DFT results

crystal & symmetry & theory & remark & bulk over shear modulus & longitudinal sound speed [km/s] & transverse sound speed [km/s] & mean sound speed [km/s] & Debye temperature [K] & minimum lattice thermal conductivity [W/(m K)] \\
\hline
Sc13Zr3 & Amm2 & r²SCAN & metallic, and in good metals electrons carry most of the heat & 1.60 & 5.62 & 3.28 & 3.64 & 373 & 0.80 \\
orthorhombic LaPdGa$_{3}$ & #63 & r²SCAN & metallic, and in good metals electrons carry most of the heat & 2.08 & 4.48 & 2.42 & 2.71 & 298 & 0.71 \\